Simulation summary

Crystal, Symmetry, System, experimental value, Theory, Calculated smallest direct gap [eV]
NbVO5, P4/nmm, -1% uniaxial strain along [001], -, HSE, 3.035
YGaAl2N4, Pmm2, -, -, DD-r²SCANH, 4.179
chalcopyrite ZnSiP2, I-42d, "+1.5% biaxial strain in the (001) plane, other dimensions held", "unstrained ZnSiP2 (I-42d): smallest direct gap 2.96 eV (300 K, electroreflectance)", GGA-PBEsol, 1.130
Sn2Pb2STe2Se, Pm, -, -, DD-r²SCANH, 1.252
Rb2AuCuTe2(100), C2/m, 8.0 Å thick layer, -, r²SCAN, 1.673
LiH2I, Pmmn, -, -, rVV10, 4.320
silicon carbide, P-6m2, P = 1 GPa, "SiC (3C, F-43m) at ambient pressure: smallest direct gap 6.0 eV (298 K)", GFN1-xTB (tight binding), 2.134
Sr3Sb2O8, R-3m, +2% biaxial strain parallel to (0001), -, HSE, 4.413